Calculated properties

1. La₂NiO₂ (I4/mmm): HSE06 (remark: doubtful: the cell is unstable against strain in DFT) bulk modulus K 99 GPa